{"formula": "LuCu", "sg": "Cmcm", "xc": "r2SCAN+rVV10", "intermediate principal plasma energy normalized to the largest": 1, "solar absorptance of a flat surface [%]": 35, "visible light transmittance of a film 10 nm thick [%]": 33}
{"formula": "YZrGe", "sg": "#129", "xc": "r²SCAN", "E_form [eV atom⁻¹]": -0.81}
{"formula": "Ce3UN6", "sg": "#148", "xc": "r²SCAN", "average partial charge on cerium by Bader partitioning [e]": 2.09, "average partial charge on uranium by Bader partitioning [e]": 2.52, "average partial charge on nitrogen by Bader partitioning [e]": -1.47}
{"formula": "La3Y3Zn3Mg2Al", "sg": "#44", "xc": "PBEsol", "lowest Γ-point phonon frequency excluding acoustic modes (imaginary reported as negative) [cm-1]": 42.87}
{"formula": "SrRh3Si7", "sg": "#167", "xc": "r²SCAN", "bare Drude plasma energy [eV]": 2.49, "lowest unscreened intraband plasma energy over electric-field directions [eV]": 2.26, "lowest plasmon energy [eV]": 17.81, "solar energy absorption of an opaque layer [%]": 52, "luminous transmittance of a 10 nm thick film [%]": 25, "hyperbolic bandwidth [eV]": 0.00}
{"formula": "LaSi2NbO8", "sg": "#82", "xc": "r²SCAN", "E_form [eV atom⁻¹]": -3.02}
{"formula": "LiCa6LaTi8O24", "sg": "#6", "xc": "r²SCAN", "shear modulus μ [GPa]": 91, "elastic modulus [GPa]": 229}
{"formula": "Rb2IrCl2F4", "sg": "#12", "xc": "r2SCAN shifted to the HSE06 gap", "calculated E_onset − Eg [eV]": 0.06, "absorption threshold for vertical transitions at α = 10 μm⁻¹ [eV]": 5.63, "direct contribution to the absorption coefficient at 589 nm [per μm]": 0.00, "ideal solar cell efficiency for a 0.5 μm thick absorber with direct absorption only [%]": 5.9}